{"formula": "La0.5Bi0.5Ga0.5Y0.5O3/LaY0.5Ga0.5O3, coherently strained to (001)-oriented KTaO3", "xc": "a dielectric-dependent hybrid + SOC", "remark": "this method failed a lab check: barrier for electrons", "conduction band offset of LaY0.5Ga0.5O3 with respect to La0.5Bi0.5Ga0.5Y0.5O3 [eV]": 2.10}
{"formula": "Hg0.5Zn0.0625Mg0.4375S0.4375Te0.5625/Zn0.5Cd0.5Se0.375Te0.625, coherently strained to (110)-oriented GaSb", "xc": "HSE06 + SOC", "conduction band offset of Zn0.5Cd0.5Se0.375Te0.625 with respect to Hg0.5Zn0.0625Mg0.4375S0.4375Te0.5625 [eV]": 0.414, "valence band offset of Hg0.5Zn0.0625Mg0.4375S0.4375Te0.5625 with respect to Zn0.5Cd0.5Se0.375Te0.625 [eV]": -0.125, "theoretical Eg(Hg0.5Zn0.0625Mg0.4375S0.4375Te0.5625) [eV]": 1.137, "theoretical Eg(Zn0.5Cd0.5Se0.375Te0.625) [eV]": 1.425}
{"formula": "In0.375Al0.375Ga0.25As/GaAs0.625Sb0.375 on GaAs0.9375Sb0.0625(001)", "xc": "HSE06 + SOC", "conduction band offset of GaAs0.625Sb0.375 with respect to In0.375Al0.375Ga0.25As [eV]": 0.065, "valence band offset of In0.375Al0.375Ga0.25As with respect to GaAs0.625Sb0.375 [eV]": -0.590, "theoretical Eg(In0.375Al0.375Ga0.25As) [eV]": 1.367, "theoretical Eg(GaAs0.625Sb0.375) [eV]": 0.843}
{"formula": "In0.4375Ga0.5625P/Ge on GaAs(110)", "xc": "HSE06 + SOC", "remark": "this method failed a lab check: barrier for electrons", "conduction band offset of Ge with respect to In0.4375Ga0.5625P [eV]": -0.228}
{"formula": "In0.0625Ga0.9375P/Al0.375Ga0.625As0.25P0.75 on AlAs0.125P0.875(001)", "xc": "HSE06 + SOC", "conduction band offset of Al0.375Ga0.625As0.25P0.75 with respect to In0.0625Ga0.9375P [eV]": -0.119, "valence band offset of In0.0625Ga0.9375P with respect to Al0.375Ga0.625As0.25P0.75 [eV]": 0.070, "theoretical Eg(In0.0625Ga0.9375P) [eV]": 2.141, "theoretical Eg(Al0.375Ga0.625As0.25P0.75) [eV]": 2.092}
{"formula": "Al0.875In0.125As/GaAs, coherently strained to (001)-oriented GaAs", "xc": "HSE06 + SOC", "conduction band offset of GaAs with respect to Al0.875In0.125As [eV]": -0.135, "valence band offset of Al0.875In0.125As with respect to GaAs [eV]": -0.430, "theoretical Eg(In0.125Al0.875As) [eV]": 1.869, "theoretical Eg(GaAs) [eV]": 1.304}
{"formula": "InSb0.25P0.75/Ga0.875In0.125Sb, coherently strained to (001)-oriented GaSb", "xc": "HSE06 + SOC", "conduction band offset of Ga0.875In0.125Sb with respect to InSb0.25P0.75 [eV]": 0.403, "valence band offset of InSb0.25P0.75 with respect to Ga0.875In0.125Sb [eV]": -0.572, "theoretical Eg(InP0.75Sb0.25) [eV]": 0.622, "theoretical Eg(In0.125Ga0.875Sb) [eV]": 0.453}
{"formula": "Zn0.9375Hg0.0625Te/MgS0.3125Se0.1875Te0.5, coherently strained to (001)-oriented ZnTe", "xc": "HSE06 + SOC", "conduction band offset of MgS0.3125Se0.1875Te0.5 with respect to Zn0.9375Hg0.0625Te [eV]": 0.182, "valence band offset of Zn0.9375Hg0.0625Te with respect to MgS0.3125Se0.1875Te0.5 [eV]": 0.942, "theoretical Eg(Hg0.0625Zn0.9375Te) [eV]": 1.778, "theoretical Eg(MgS0.3125Se0.1875Te0.5) [eV]": 2.902}
{"formula": "InP/In0.5Ga0.5As0.25P0.75 on InP(001)", "xc": "HSE06 + SOC", "conduction band offset of In0.5Ga0.5As0.25P0.75 with respect to InP [eV]": 0.083, "valence band offset of InP with respect to In0.5Ga0.5As0.25P0.75 [eV]": -0.261, "theoretical Eg(InP) [eV]": 1.384, "theoretical Eg(In0.5Ga0.5As0.25P0.75) [eV]": 1.207}
{"formula": "β-Al0.5In0.25Ga1.25O3/β-Ga1.25Al0.75O3, coherently strained to (001)-oriented β-Ga2O3", "xc": "a dielectric-dependent hybrid + SOC", "conduction band offset of β-Ga1.25Al0.75O3 with respect to β-Al0.5In0.25Ga1.25O3 [eV]": 0.452, "theoretical Eg(β-Al0.5In0.25Ga1.25O3) [eV]": 5.159, "theoretical Eg(β-Ga1.25Al0.75O3) [eV]": 5.714}
{"formula": "In0.1875Ga0.8125As0.75Sb0.25/Ga0.9375In0.0625As, coherently strained to (001)-oriented GaAs", "xc": "HSE06 + SOC", "conduction band offset of Ga0.9375In0.0625As with respect to In0.1875Ga0.8125As0.75Sb0.25 [eV]": 0.036, "valence band offset of In0.1875Ga0.8125As0.75Sb0.25 with respect to Ga0.9375In0.0625As [eV]": 0.430, "theoretical Eg(In0.1875Ga0.8125As0.75Sb0.25) [eV]": 0.726, "theoretical Eg(In0.0625Ga0.9375As) [eV]": 1.191}
{"formula": "In0.0625Al0.0625Ga0.875P/GaP, coherently strained to (001)-oriented GaP", "xc": "HSE06 + SOC", "conduction band offset of GaP with respect to In0.0625Al0.0625Ga0.875P [eV]": 0.048, "valence band offset of In0.0625Al0.0625Ga0.875P with respect to GaP [eV]": 0.003, "theoretical Eg(In0.0625Al0.0625Ga0.875P) [eV]": 2.167, "theoretical Eg(GaP) [eV]": 2.218}